Task: estimate the DFT-PBEsol result for As₆Cu₄N₁₂O (#217) (pressure: 6 GPa).
Answer: magnetic moment per atom 0.06 μB/atom